VTa5 (Cmmm); r²SCAN; log moment slope with log volume 2.89; hydrostatic bulk modulus 189 GPa
VGaO3 (Cmcm), T = 600 K; r2SCAN+U; frequency below which heat is carried (50%) 111 cm-1; frequency below which heat is carried (90%) 280 cm-1